[DFT (r2SCAN)] Co3(C4O4)2(OH)2 [C2/m]: E_f = -0.74 eV per atom
[DFT (r2SCAN)] K9Y3Si12O32F2 [P-1]: E_f = -3.04 eV per atom
[DFT (r2SCAN)] WRe3C2 [P-6m2]: E_f = -0.09 eV per atom
[vdW-DF2] C6H6GaIO2 [P-1] (remark: doubtful: it includes the strain energy of another functional's geometry): E_f = -0.40 eV per atom
[DFT (r2SCAN)] Ba2SrIn2 [C2/m]: E_f = -0.47 eV per atom
[hybrid DFT (HSE06)] Sr3Y2MoO9 [P-3m1]: E_f = -2.96 eV per atom
[MACE-MPA-0 (machine-learned potential)] FeCo2Ni2 [P4/m], m/n superlattice, m = 1, n = 1: E_f = -0.01 eV per atom
[r²SCAN+rVV10] InSi2Sb [P2_1]: E_f = -0.04 eV per atom
[DFT (r2SCAN)] V2Cr3Ge [P6_3/mmc]: E_f = 0.01 eV per atom
[r²SCAN+U] Cu4Co3AlO8 [P6_3/mmc]: E_f = -1.39 eV per atom
[hybrid DFT (HSE06)] hafnium diantimonide [P4/nmm]: E_f = -0.45 eV per atom
[MS-PBEl] Pd2GeSe6 [C2/m] (remark: doubtful: it includes the strain energy of another functional's geometry): E_f = -0.22 eV per atom
[DFT (r2SCAN)] Ba2Ga3Ge5 [P-4m2]: E_f = -0.35 eV per atom
[PET-OMat-S (machine-learned potential)] HfTaNbN3 [P3m1]: E_f = -1.23 eV per atom
[r²SCAN+rVV10] NaSrBiSe3 [P2_1/m]: E_f = -1.34 eV per atom
[DFT (r2SCAN)] In4AlAs2NSb2 [Cm]: E_f = -0.17 eV per atom